Simulation summary

Task: estimate the r2SCAN result for CaLaNi8C2 (P6/mmm).
Answer: cell volume per atom 12 Å³/atom

Task: estimate the r2SCAN result for MgCu4Sn-type YMgNi4.
Answer: cell volume per atom 14 Å³/atom